[r2SCAN] Mg2SeS in R-3m: Fröhlich polaron binding energy E_p (hole) = 93 meV, large-polaron binding energy for electrons = 56 meV